[r2SCAN meta-GGA] TaZn2Al in No. 123: total magnetic moment = 0.00 μB/formula unit
[r²SCANh] Rb32AcTi7O31F in No. 1: total magnetic moment = 0.00 μB per formula unit
[r2SCAN meta-GGA] β-quartz germania: total spin moment = 0.00 μB per formula unit
[LDA+SOC] NaCeS2 in No. 166: net magnetic moment = 0.94 μB per formula unit
[r2SCAN meta-GGA] Ba4P2O in No. 64: net magnetic moment = 0.00 μB/formula unit
[HSE06 hybrid DFT] AgCu2MnSe4 in No. 40 (remark: another spin order may be lower): net moment per formula unit = 2.00 μB
[r2SCAN meta-GGA] Cu2AlBS4 in No. 82: magnetic moment = 0.00 μB per formula unit
[r²SCAN+U] FrZnVP6O18 in P1: total spin moment = 2.00 μB/formula unit
[r2SCAN meta-GGA] BaTi8NbGa26AlO5 in No. 107: total magnetic moment per formula unit = 0.00 μB
[r2SCAN meta-GGA] Na2NiTi6N9 in C2/m: magnetic moment = 0.00 μB/formula unit
[GGA-PBEsol] HoAl2 in Fd-3m (remark: not the ground state; doubtful: the cells may differ in a second way, such as a distortion that only some of them made, so their differences needn't come from the stated change): net moment = 3.58 μB/formula unit
[HISS] FeCo4Pt in P6/mmm: magnetic moment = 11.00 μB per formula unit